Computed values

optB86b-vdW gives CsCl-type caesium iodide (Pm-3m, cubic) a conventional cell volume of 92.78 Å³, a number of atoms in the cell of 2 and a volume per atom of 46.39 Å³.